Simulation summary

## C2HgN2Se2 in P2_1/c, #14, under uniaxial strain of -3% in the [010] direction
HSE06+D3 results
longest distance from Se to its first shell of neighbours: 1.820 Å
mean transverse strain: 0.799 %